Simulation summary

Within DD-RSH-CAM with spin-orbit coupling, tetragonal Si₃As₄ (space group #121) is found to have a calculated bandgap difference (lowest direct − fundamental, DD-RSH-CAM) of 0.51 eV. BiS2 (space group C2/m) was studied in DD-RSH-CAM with spin-orbit coupling, where its calculated bandgap difference (lowest direct − fundamental, DD-RSH-CAM) equals 0.00 eV. Within DD-RSH-CAM with spin-orbit coupling, tetragonal ordered CdTe₀.₅Se₀.₅ (space group #122) is found to have a calculated bandgap difference (lowest direct − fundamental, DD-RSH-CAM) of 0.00 eV.